DFT results

formula  space group  functional  result
O3Se5Zr5  No. 8  MACE-MPA-0 (machine-learned potential)  volume of the unit cell 541.1 Å³; number of formula units Z 2
NaLuW2O8  I-4  DFT-r2SCAN  cell volume V 295.7 Å³; number of formula units Z 2
NbZr3O8  I4/mmm  MACE-MPA-0 (machine-learned potential)  cell volume 268.7 Å³; number of formula units Z 2; volume per atom 11.19 Å³
CaO2  No. 63  PET-OMat-S (machine-learned potential)  unit cell volume 174.6 Å³; number of atoms in the cell 12
half-Heusler NiSnZr  No. 216  PET-OMat-S+D3(BJ) (machine-learned potential)  cell volume 223.4 Å³; number of formula units Z 4
OTl2  No. 166  r2SCAN0  volume of the conventional unit cell (hexagonal axes, Z = 6) 423.7 Å³
BaSb2  No. 11  r2SCAN+rVV10  unit cell volume 635.2 Å³; number of formula units Z 6
BiCaSSe  No. 160  DFT-PBEsol  unit-cell volume (hexagonal axes) 306.6 Å³; number of formula units Z 3
C2H8NO2P  No. 14  r2SCAN+D3(BJ)  unit-cell volume (56 atoms) 460.7 Å³; volume per atom 8.227 Å³
HfMg2O10Ti3  No. 8  DFT-r2SCAN  unit-cell volume (32 atoms) 377.8 Å³
AlInGa6N8  Cm  GFN1-xTB (tight binding)  unit cell volume 426.9 Å³; number of atoms in the cell 32; volume per atom 13.34 Å³
As2Sc3Se  No. 194  PET-OMat-S (machine-learned potential)  unit cell volume 249.5 Å³; number of formula units Z 2